Computed values

cesium zinc scandium sulfide (CsZnScS3) in Cmcm by PBEsol => cell volume V (Z = 4) 579.1 Å³
barium strontium zirconium oxide (Ba2SrZr3O9) in P-3m1 by PBE => cell volume V (15 atoms) 224.8 Å³